First-principles data

titanium dioxide-II [Pbcn], +1.2% uniaxial deformation along [010]
functional: HISS
calculated minimum direct band gap: 4.982 eV
lab value: unstrained TiO2 (anatase, I41/amd): smallest direct gap = 3.5 eV

Cu2C2N2TeSe [P3m1]
functional: PBEsol+D3(BJ)
calculated minimum direct band gap: 1.361 eV

GaBP2 [P-4m2], [100] axis strained by +1.6%, remaining dimensions unchanged
functional: HSEsol
calculated minimum direct band gap: 1.297 eV

Cu2HgGeS2Te2 [C2]
functional: HSE06
calculated minimum direct band gap: 0.723 eV

K2PbBr4 [C2/m]
functional: HSE06
calculated minimum direct band gap: 3.880 eV

K2CaCl4 [I4/mmm]
functional: LDA
calculated minimum direct band gap: 4.482 eV

LaGeTaO6 [P-31c]
functional: GW (G0W0 from r²SCAN)
calculated minimum direct band gap: 5.709 eV

barium zinc tungstate (Ba2ZnWO6) [Fm-3m], under biaxial strain of +3.6% in the (110) plane, other dimensions fixed
functional: HSE06
calculated minimum direct band gap: 4.469 eV
strain energy per atom: 31.63 meV/atom
mean biaxial stress (tension positive): 9.556 GPa

Mg2CdZnSe4 [P-4m2]
functional: r²SCAN+D3(BJ)
calculated minimum direct band gap: 2.192 eV

chlorine (Cl) [Cmce], at p = 4 GPa
functional: optB86b-vdW
calculated minimum direct band gap: 2.121 eV

IBrCl2 [P-1], at 2 GPa
functional: vdW-DF3-opt2
calculated minimum direct band gap: 1.099 eV

CaZnO2 [Pmmn]
functional: HSEsol
calculated minimum direct band gap: 4.446 eV
orientationally averaged effective hole mass (harmonic average): 0.840 m₀

AuAlS2 [C2/c]
functional: r2SCAN
calculated minimum direct band gap: 1.587 eV

palmierite-type Ba3Nb2O8, at p = 1.5 GPa
functional: M08-SO
calculated minimum direct band gap: 8.323 eV

MgGeP2O8 [C2/m], -1% uniaxial strain along [001]
functional: HSE06
calculated minimum direct band gap: 5.628 eV

Ag2InAsTe4 [I-4]
functional: HSE06
calculated minimum direct band gap: 1.415 eV